First-principles data

formula & space group & system & functional & remark & result \\
\hline
rhombohedral Hg$_3$TiO$_2$F$_6$ & R$\bar{3}$m & - & r2SCAN+rVV10 & - & m$_h$* (ab plane) 1.4 m_0; hole effective mass along [001] 12 m_0 \\
NaNdTiO4 & P4/nmm & Nd on Na's site & r2SCAN with HSE06 band edges & further charges may be stable; The perfect crystal gains by a distortion that a defect or a carrier set off in another calculation, so it is probably unstable at 0 K, and these numbers are for the undistorted form & number of unpaired electrons outside 4f shells in charge state +2 0.00; number of unpaired electrons outside 4f shells in charge state +1 1 \\
orthorhombic CsLiCu$_2$Cl$_4$ & I222 & - & r2SCAN+rVV10 & - & m$_e$* along a 0.52 m_0; electron effective mass along b 0.59 m_0; electron effective mass along the c axis 0.87 m_0 \\
trigonal Mg$_2$Pd$_3$Sn & P$\bar{3}$m1 & (10$\bar{1}$0) facet, outermost layer half a plane of PdSn, subsurface MgPd & r2SCAN meta-GGA & - & tensile surface stress τ averaged over in-plane directions 1.6 N/m \\
Pd5B & P21/c & (11-1) surface & r2SCAN meta-GGA & - & r2SCAN-calculated energy of nondissociative adsorption of CO$_2$ -0.33 eV \\
orthorhombic LaPd$_5$ & Cmmm & - & r2SCAN meta-GGA & - & mean Bader effective charge Q$_B$ of La 1.47 e; mean Bader effective charge Q$_B$ of Pd -0.29 e \\
cubic Nb$_6$RhSn & Pm$\bar{3}$ & - & r2SCAN meta-GGA & - & number of electrons in occupied 4d states per Nb atom 4.3; centre of gravity of the occupied Nb 4d states with respect to the Fermi energy -2.20 eV; number of electrons in occupied 4d states per Rh atom 8.1; centre of gravity of the occupied Rh 4d states with respect to the Fermi energy -3.21 eV; number of electrons in occupied 5s states per Sn atom 1.2; centre of gravity of the occupied Sn 5s states with respect to the Fermi energy -8.82 eV \\
trigonal Zr$_3$CSbN & P$\bar{3}$m1 & - & r2SCAN meta-GGA & - & ε$_1$ at 633 nm -8.9; imaginary relative permittivity (2nk) at 633 nm 20 \\
tetragonal ScZrRh$_6$ & P4/mmm & - & optB86b-vdW & doubtful: it includes the strain energy of another functional's geometry & heat of formation -0.66 eV atom⁻¹ \\
monoclinic AuCrSnTe$_5$ & Pm & - & r2SCAN+rVV10 & - & magnetization M 0.00 μ_B/atom \\
BiGeRuO7 & C2 & - & r2SCAN+rVV10 & - & theoretical VBM–CBM gap 0.00 eV \\
rhombohedral Sr$_3$CaPtO$_6$ & R$\bar{3}$c & - & r2SCAN meta-GGA & - & shortest Pt–O distance 2.05 Å; shortest Ca–O distance 2.34 Å; shortest Sr–O distance 2.54 Å \\
tetragonal Sc$_2$RuAl$_4$Ge$_2$ & I4/mmm & - & r2SCAN meta-GGA & - & EFG tensor eigenvalue V$_{zz}$ for Sc -1.28 ×10²¹ V/m²; asymmetry parameter of the electric field gradient at Sc 0.00; absolute value of the nuclear quadrupole coupling constant of scandium 6.81 MHz; highest zero-field quadrupole resonance frequency of the Sc nuclei 1.46 MHz; EFG tensor eigenvalue V$_{zz}$ for Ru 1.18 ×10²¹ V/m²; asymmetry parameter of the electric field gradient at Ru 0.00 \\
a-B$_{0.7}$Si$_{0.3}$O$_{1.65}$/4H-SiC interface & - & - & r2SCAN meta-GGA & a learned potential made the glass & ρ (insulator) 1.842 g/cc; ε$_{inf}$ (insulator) 2.038 \\
rhombohedral LiCuNb$_2$O$_6$ & R3 & - & r2SCAN meta-GGA & - & E_above_hull 51 meV atom⁻¹; cohesive energy per atom 5.98 eV atom⁻¹; volumetric mass density 5.39 g/cc \\
PbCu12Zn6Ge5S24 & C2 & - & r2SCANh & - & V/N 18.9 Å³/atom \\